| formula | space group | theory | result |
|---|---|---|---|
| orthorhombic lanthanum scandate | - | DFT-PBE | conventional cell volume 272.1 Å³; number of formula units Z 4 |
| double perovskite Ba2MgMoO6 | - | PET-MAD-S 1.6+D3(BJ) (machine-learned potential) | unit cell volume 524.3 Å³; number of atoms in the cell 40 |
| Eu(OH)Br2 | P21/m | DFT-r2SCAN | cell volume 219.0 Å³; number of formula units Z 2; volume per atom 21.90 Å³ |
| V10CoNi intermetallic | #12 | MACE-MPA-0 (machine-learned potential) | conventional cell volume 309.7 Å³; number of formula units Z 2 |
| Au2SbBi | #123 | rev-vdW-DF2 | unit cell volume (Z = 1) 98.37 Å³; volume per atom 24.59 Å³ |
| sodium lanthanum gold antimonide NaLaAuSb | #216 | WC | conventional cell volume (16 atoms) 413.4 Å³ |
| InAlPAs | #25 | PET-MAD-S 1.6+D3(BJ) (machine-learned potential) | unit cell volume 95.48 Å³; number of formula units Z 1 |
| lithium tetraiodoindate (LiInI4) | #82 | DFT-PBE | conventional cell volume 572.6 Å³; number of atoms in the cell 12 |
| Rb4Pu3HfTe8 | R-3m | r²SCAN+rVV10 | unit cell volume (hexagonal axes) 1791 Å³; number of atoms in the cell 48 |
| Al4P2AsSb | #115 | DFT (LDA) | unit cell volume 180.2 Å³; number of formula units Z 1 |
| ordered Cd0.375Hg0.25Zn0.375S | #156 | DFT-HSE06 | volume of the unit cell 375.7 Å³; number of atoms in the cell 16 |
| calcium nickel boride CaNi4B | #191 | DFT-PBEsol | unit cell volume 144.5 Å³; number of atoms in the cell 12 |
| molybdenum tungsten vanadium selenide MoWVSe6 | #8 | r²SCAN+D3(BJ) | unit cell volume (18 atoms) 366.7 Å³ |
| terbium indium sulfide Tb3InS | #62 | r²SCAN+rVV10 | unit cell volume (20 atoms) 519.6 Å³; volume per atom 25.98 Å³ |
| cesium cobalt fluoride Cs2CoF5 | #107 | DFT-r2SCAN | cell volume (16 atoms) 357.0 Å³ |
| ScOBr | Pmmn | vdW-DF3-opt2 | unit cell volume (6 atoms) 120.5 Å³ |
| SnNi2SeS2 | #12 | SevenNet-l3i5 (machine-learned potential) | unit-cell volume (24 atoms) 460.4 Å³ |
| indium monosulfide (InS) | #160 | DFT (LDA) | conventional cell volume (hexagonal axes) 299.6 Å³; number of formula units Z 6 |
| RhCo6Pt | P-6m2 | DFT-PBEsol | unit cell volume (8 atoms) 91.99 Å³ |
| calcium lead titanium oxide Ca2PbTiO6 | #87 | LDA+U | volume of the unit cell 245.5 Å³; number of atoms in the cell 20 |
| gold thorium nitride AuThN | #141 | DFT-r2SCAN | unit cell volume 513.4 Å³; number of formula units Z 8 |
| CoCuAl | F-43m | LAK | cell volume 171.3 Å³; number of atoms in the cell 12; volume per atom 14.28 Å³ |
| LaVI5O16 | #14 | r²SCAN+rVV10 | cell volume 1384 Å³; number of formula units Z 4 |
| Cr2Fe intermetallic | #69 | MACE-MPA-0 (machine-learned potential) | unit cell volume (12 atoms) 139.2 Å³ |